First-principles data

crystal & symmetry & system & method & remark & result & expt. \\
\hline
PdPtTeO6 & P-31c & - & r2SCAN & - & nearest neighbours (Te–O) 1.95 Å; nearest neighbours (Pt–O) 2.01 Å; nearest neighbours (Pd–O) 2.23 Å & - \\
Ca2PtAuP2 & P-6m2 & +1.5% biaxial strain in the (001) plane & HSE06 & - & lowest optical phonon at the zone centre (negative if imaginary) 50.24 cm⁻¹ & - \\
ZnCrO4 & P21/c & - & r2SCAN & - & volume 12.8 Å³/atom & - \\
K3PuSb2Se6 & C2/m & - & r2SCAN+rVV10 & - & net moment 0.00 μB/atom & - \\
Zr2S & P63/mmc & +1.5% strain applied along the [0001] axis & PBEsol & - & lowest optical phonon at the zone centre (negative if imaginary) 75.79 cm⁻¹ & - \\
VMoGe4 & C2/m & - & optB88-vdW & - & density of states within about 0.2 eV of the Fermi level 0.414 states/eV per atom & - \\
ordered Sr0.5Ca0.5MnO3 & I-42m & - & r2SCAN+U shifted to the HSE06 gap & - & theoretical onset above band gap 0.36 eV; onset of direct absorption at 10 per μm 2.56 eV; direct absorption at 589 nm 0.00 per μm; efficiency of an ideal solar cell 0.5 μm thick by direct absorption 12.2 % & - \\
CaTi2Ir2 & I4/mmm & - & r2SCAN & - & unscreened plasma energy of free electrons 3.43 eV; least unscreened plasma energy over polarisations 3.24 eV; lowest plasmon 10.95 eV; sunlight absorbed by an opaque piece 51 %; daylight through a 10 nm film 31 %; width of hyperbolic range 0.00 eV & - \\
Tl2AgAl3Si3O12 & Cc & - & r2SCAN & - & density 3.91 g/cm³; energy above competing phases 41 meV/atom; cohesive energy 5.76 eV/atom & - \\
Ba4SiAs4 & P-43n & 300 K & r2SCAN+rVV10 & - & frequency below which heat is carried (50%) 23 cm-1; frequency below which heat is carried (90%) 48 cm-1 & - \\
Ba2GaNbO6 & Fm-3m & vacancy on the oxygen sublattice & DD-RSH-CAM & - & transition level above valence band (-1/-2) 4.99 eV; transition level below conduction band (-1/-2) 0.84 eV & - \\
cadmoselite (CdSe) & - & - & Stillinger-Weber (force field) & - & elastic constant C44 28.93 GPa; Poisson's ratio (Hill average) 0.255; longitudinal speed of sound in a polycrystal 4.073 km/s; transverse speed of sound in a polycrystal 2.335 km/s; elastic Debye temperature 255.3 K & C44 13.17 GPa (hexagonal, single crystal, constant electric field), Poisson's ratio 0.37, longitudinal speed of sound 3.86 km/s (single crystal, 300 K, piezoelectrically active mode), transverse speed of sound 1.54 km/s (300 K), Debye temperature 181 K \\
ordered Ba0.75Ca0.25 & P-6m2 & - & PBEsol & - & resistivity times mean free path, ρλ (along c) 29.38 10⁻¹⁶ Ω m² & - \\
ordered In0.6Ga0.4P0.8Sb0.2 (11-20) & R3m & 6.2 Å thick film & vdW-DF3-opt2 & - & surface ionization energy 5.33 eV & - \\
I4/mmm NbGa3(101) on P63/mmc AgCoO2(0001) & - & - & r2SCAN+rVV10 & this method failed a lab check: work of separation & work of separation 3.07 J/m² & - \\
V5Si3 & I4/mcm & - & r2SCAN & - & mean on site force constant (V) 202 N/m; mean on site force constant (Si) 222 N/m & - \\